Computed values

Bi4Pd4Zr3 in P-43m by r2SCAN => magnetic moment 0.00 μB per formula unit